r2SCAN gives Sr3Si8P14 (P2_1/c, monoclinic) a ΔEf of -0.52 eV/atom. r2SCAN+rVV10 with HSE06 band edges gives V_{Sn} in Ag2SnTe2Se (Cmc2_1, orthorhombic) a (0/1-) thermodynamic transition level above the valence band edge of 0.39 eV and a (0/1-) thermodynamic transition level below the conduction band edge of 0.14 eV. r2SCAN predicts that the (100) surface of CaGeO3 (P-1) has a surface energy γ of 0.63 J/m^2. r2SCAN+U+rVV10 gives CuMnBr6 (C2/m, monoclinic) a magnetic moment per atom of 0.25 μB/atom. r2SCAN gives CaPd3In2 (P6_3/mmc, hexagonal) a volume-specific absorption cross-section σ_abs/V of a small sphere in H₂O (400–700 nm) of 31 μm²/μm³ and a volume-specific absorption cross-section σ_abs/V of a small sphere in H₂O (700–1350 nm) of 4.4 μm²/μm³. r2SCAN gives Li4Ca3Mn2N6 (C2/m) a hole effective mass mh* at 2° to the [10−1] axis of 2.9 m_e, a m*h,b of 7.3 m_e and a hole effective mass mh* at 3° to the [101] axis of 10 m_e. r2SCAN gives Sr2Zn4Sn3Ge (P-4m2, tetragonal) an interband ε2 at 0.5 eV of 39, an interband ε2 at 0.75 eV of 19, an interband ε2 at 1 eV of 12, an interband ε2 at 1.25 eV of 8.8, an interband ε2 at 1.5 eV of 10 and an interband ε2 at 2 eV of 25. r2SCAN predicts that HfAu6Zn5 (P2/m) has a main component Vzz of the EFG tensor at Hf of -5.02 ×10²¹ V/m², an EFG asymmetry parameter η at the Hf site of 0.51, an abs(CQ) for Hf of 409 MHz and a position of the highest-frequency peak in the hafnium NQR spectrum of 85.2 MHz. r2SCAN predicts that CaAl2Si2-type BaMg2As2 has a bulk modulus B of 49 GPa. r2SCANh gives GaAl4N5 (Imm2, orthorhombic) (+1% strain applied along the [100] axis) a calculated minimum direct band gap of 4.493 eV. r2SCAN+rVV10 shifted to the HSE06 gap gives C9H10N4O3 (P-1, triclinic) a long-wavelength refractive index of 1.80, an electronic dielectric constant of 3.24, a refractive index at 589 nm of 1.86, a birefringence in the long-wavelength limit of 0.332, a Δn(589 nm) of 0.404 and a reciprocal dispersive power of 17. r2SCAN with HSE06 band edges predicts that Sr on Ag's site in AgCu2PS4 (Pmn21) (in the growth that favours it most) has a formation energy (charge +1, Fermi level at VBM) of 0.73 eV and a formation energy (charge -1, Fermi level at VBM) of 4.84 eV.